Simulation summary

compound	symmetry	case	theory	result
Ba2Pd2Pt	Immm	-	r2SCAN	unscreened Drude plasma frequency ħω_p 1.71 eV; minimum Drude plasma frequency over polarization directions 1.43 eV; lowest plasmon energy 22.81 eV; solar energy absorption of an opaque layer 52 %; luminous transmittance T_lum for a 10 nm thin film 34 %; spectral width of the hyperbolic regime 0.00 eV
BaMgSi	Pnma, #62	electrons in the conduction band	HSE06 with spin–orbit coupling	maximum PF/τ at 300 K with a Seebeck coefficient of at least 100 μV/K in magnitude 5.4 ×10¹⁰ W/(m K² s); maximum PF/τ at 600 K with a Seebeck coefficient of at least 100 μV/K in magnitude 24 ×10¹⁰ W/(m K² s)